Calculated properties

Calculations on Fe2VBr8 (C2/m) with r2SCAN+U+rVV10 yield a Neel temperature of 140 K, a mean field temperature of 501 K, a Curie Weiss temperature of -454 K, a magnon bandwidth of 102 meV, a fastest magnon speed of 8.5 km/s and a slowest magnon speed of 3.0 km/s.
Calculations on Mn7Sb10O18Br8 (P-1, No. 2) with r2SCAN+U+rVV10 yield a Neel temperature of 6.3 K, a mean field temperature of 24 K, a Curie Weiss temperature of -21 K, a magnon bandwidth of 2.7 meV and a fastest magnon speed of 0.92 km/s.
With r2SCAN+U, we obtain for MgFeSi2O6 (C2/c, No. 15) a Neel temperature of 13 K, a mean field temperature of 30 K, a Curie Weiss temperature of 24 K, a magnon bandwidth of 7.4 meV, a fastest magnon speed of 0.51 km/s and a slowest magnon speed of 0.29 km/s.
With r2SCAN+U, we obtain for FePdSbO6 (P-31c, No. 163) a Neel temperature of 45 K, a mean field temperature of 61 K, a Curie Weiss temperature of -79 K, a magnon bandwidth of 7.1 meV, a fastest magnon speed of 4.7 km/s and a slowest magnon speed of 3.3 km/s.